Computed values

G₀W₀@r2SCAN (with r2SCAN's spin-orbit coupling added) predicts that Rb2BiTaO6 (Fm-3m) has a calculated E_g^dir (G0W0+SOC) of 2.26 eV and a calculated G₀W₀+SOC gap difference E_g(direct) − E_g(fundamental) of 0.04 eV.
G₀W₀@r2SCAN (with r2SCAN's spin-orbit coupling added) gives ordered ZnSiAs0.5P1.5 (C2, #5) a calculated E_g^dir (G0W0+SOC) of 2.03 eV and a calculated G₀W₀+SOC gap difference E_g(direct) − E_g(fundamental) of 0.00 eV.